trigonal Au$_{2}$PdInSb [P3m1] by PET-OMat-S (machine-learned potential) → unit cell volume 111.9 Å³, number of atoms in the cell 5